Crystal & Space group & Case & Method & Total magnetic moment change ΔM [μB] \\
\hline
alpha-MnF$_{4}$ & - & neutral v$_{Mn}$ center, Mn-rich & r²SCAN+U & 2.9 \\
Pd$_{3}$P$_{2}$S$_{8}$ & P-3m1 & neutral v$_{Pd}$ center, Pd-rich & r²SCAN+rVV10 & 0.0 \\